Computed values

Calculations on Fe₂Ca₃Si₃O₁₂ (Ia3̄d) with B3LYP yield an energy of formation of -2.90 eV/atom. As measured, it has a formation enthalpy of -5761.6 kJ/mol, or -2.9857 eV/atom (andradite, 298 K). With DFT (r2SCAN), we obtain for Al₂Au₂Ba (I4/mmm) a nearest neighbours (Au–Al) of 2.63 Å and a nearest neighbours (Ba–Au) of 3.55 Å. With r2SCAN+D3(BJ)+SOC, we obtain for RhNaCs₂Cl₆ (P3̄m1) (remark: doubtful) a mean electron mass of 1.73 m_e. With r2SCAN+U+rVV10, we obtain for Fe₂MnKBr₈ (P1) a hole mass (at 2° from [1−10]) of 3.5 m_e, a hole mass (at 11° from [110]) of 16 m_e and a hole mass (at 11° from the normal to the ab plane) of 26 m_e. With PET-MAD-S 1.6 (machine-learned potential), we obtain for Bi₂Ti₄SbAs₅ (Pm) a shear modulus (Hill average) of 49.51 GPa, a Young's modulus (Hill average) of 126.7 GPa, a highest zone-centre vibration of the computed cell of 290.4 cm⁻¹, an energy of mixing from Ti2BiSb3 and Ti2BiAs3 in the Fmm2 structure of 8.734 meV/atom, a Poisson's ratio (Hill average) of 0.280 and a longitudinal speed of sound in a polycrystal of 4.560 km/s. Calculations on InWHf₂ (P4/mmm) with DFT (r2SCAN) yield a phonon-limited resistivity at 300 K of 28.2 μΩ cm. Calculations on Zn₃Pd₂Ti (P4mm) with MACE-MPA-0 (machine-learned potential) yield a lowest optical phonon at the zone centre (negative if imaginary) of 81.65 cm⁻¹. Calculations on sulvanite NbCu₃Te₄ (P4̄3m) with strained cells' stresses (r2SCAN) yield a longitudinal modulus, as AMSET was given it of 65 GPa. With DFT (r2SCAN), we obtain for Cd₂Pb₂SSe₃ (Cm) (at 3 GPa) (remark: doubtful) a mean electron mass of 0.21 m_e. Calculations on Ba₂AgP₂O₈ (C2/m) (absolute temperature 600 K) with DFT (r2SCAN) yield a lattice thermal conductivity (a) of 1.6 W/(m K), a lattice thermal conductivity (b) of 1.7 W/(m K) and a lattice thermal conductivity (c) of 1.3 W/(m K). With DFT (r2SCAN), we obtain for Ca4Pd3Ag (P4/mmm) an interband ε2 (0.5 eV) of 22, an interband ε2 (0.75 eV) of 32, an interband ε2 (1 eV) of 57, an interband ε2 (1.25 eV) of 39, an interband ε2 (1.5 eV) of 18 and an interband ε2 (2 eV) of 6.3. Calculations on denningite-type MnCuTe₄O₁₀ with hybrid DFT (HSE06) yield a sizes of the largest moments within atomic spheres (Mn) of 4.34 μB and a sizes of the largest moments within atomic spheres (Cu) of 0.77 μB. With r2SCAN+U, we obtain for MgMnSc2O6 (R-3) an energy above hull of 92 meV/atom and a density of 4.17 g/cm³. Calculations on PaYN₂Te (I4mm) with DFT (r2SCAN) yield a volume of 19.8 Å³/atom. Calculations on Ti₂PbO₆ (C2/m) with DFT (r2SCAN) yield an elastic constant (C46) of 5.7 GPa. With r2SCAN+U, we obtain for BiCrSnO6 (P42nm) a bulk modulus of 192 GPa. Calculations on SiTe2 (Ibam) with r2SCAN+rVV10 yield an electrons per atom (filled shells, Si 3p) of 2.5, an electrons per atom (filled shells, Te 5s) of 1.8, a band centre from the valence band top (filled shells, Te 5s) of -10.65 eV, an electrons per atom (filled shells, Te 5p) of 4.2 and a band centre from the valence band top (filled shells, Te 5p) of -2.31 eV. Calculations on Sn incorporated on the Bi sublattice (SnBi) in Bi₃AcS₆ (P2₁/m) (crystallographic site 2e at (0.06, 0.25, 0.16), synthesis conditions most favoring the defect) with r2SCAN+rVV10 with HSE06 band edges (remark: further charges may be stable) yield a formation energy with Fermi level at valence band top (charge +1) of -0.51 eV, a formation energy with Fermi level at valence band top (charge 0) of 0.70 eV and a formation energy with Fermi level at valence band top (charge -1) of 1.76 eV. With DFT (r2SCAN), we obtain for Zn₃CdO₄ (P4̄m2) a lowest optical phonon at the zone centre (negative if imaginary) of 64.31 cm⁻¹. Calculations on Al₂Cu₂Se₃S (C2) with hybrid DFT (HSE06) yield a volume of 21.1 Å³/atom. With r2SCAN+rVV10, we obtain for PdAuBi4 (I4/mcm) a nearest neighbours (Pd–Bi) of 3.01 Å and a nearest neighbours (Au–Bi) of 3.08 Å. Calculations on electrons in Ca2In2O5 (Ima2) with HSE06 with spin–orbit coupling yield a highest power factor over relaxation time (300 K) of 2.5 ×10¹⁰ W/(m K² s), a highest power factor over relaxation time (600 K) of 6.8 ×10¹⁰ W/(m K² s) and a highest power factor over relaxation time (900 K) of 12 ×10¹⁰ W/(m K² s). With r2SCAN+D3(BJ), we obtain for Sb4Te3 (R-3m) (-2.25% biaxial strain in the (0001) plane, other dimensions held) an energy relative to the unstrained cell of 11.39 meV/atom and a mean in-plane stress, positive in tension of -2.616 GPa. Calculations on VSr₂O₄ (I4/mmm) with r2SCANh yield a calculated band gap of 1.71 eV. Calculations on InAu₃Sr₂Ge₄ (P4̄m2) with DFT (r2SCAN) yield a states at Fermi level with spin-orbit coupling of 0.25 per eV per atom. With r2SCAN+rVV10, we obtain for SnSe₂ (Fd3̄m) a mean Bader charge (Sn) of 1.38 e and a mean Bader charge (Se) of -0.69 e. Calculations on Ca4BiS2Br (I4/mmm) with DFT-PBEsol yield a volume of 26.4 Å³/atom. Calculations on C₉H₁₀HoN₃O₉ (P1̄) with r2SCAN+rVV10 (remark: 4f levels left out) yield an energy above hull of 152 meV/atom and a density of 2.51 g/cm³. Calculations on Al₃BN₃P (P3m1) (constrained to the Ga₃BN₃P lattice) with hybrid DFT (HSE06) yield a calculated band gap of 2.05 eV. With hybrid DFT (HSE06), we obtain for a Te-site vacancy complexed with an interstitial H atom (V_Te–Hᵢ) in cubic ZnTe (remark: the host may rearrange around v_Te–H_i(-1); v_Te–H_i can rearrange into a lower defect; v_Te can rearrange into a lower defect) a binding energy (positive if they attract) (v_Te(0) + H_i(-1) → v_Te–H_i(-1)) of 1.49 eV. With r2SCAN+rVV10, we obtain for Te₂I (Pnma) an electrons per atom (filled shells, Te 5s) of 1.9, a band centre from the valence band top (filled shells, Te 5s) of -11.36 eV, an electrons per atom (filled shells, Te 5p) of 3.9, a band centre from the valence band top (filled shells, Te 5p) of -3.15 eV, an electrons per atom (filled shells, I 5p) of 5.3 and a band centre from the valence band top (filled shells, I 5p) of -2.23 eV. Calculations on Ca6SeS5 (C2/m) with DFT (r2SCAN) yield a highest phonon frequency of 339 cm-1, a highest longitudinal phonon frequency at gamma of 339 cm-1, a mean phonon frequency of 192 cm-1, a Debye temperature of the mean phonon frequency of 369 K, a widest phonon gap of 0 cm-1 and a zero point energy of 35.8 meV/atom.